Within PBEsol+DMFT, Ga2Pd2YBa (space group P-3m1) is found to have an electronic heat capacity coefficient γ of 9.120 mJ/(mol K²).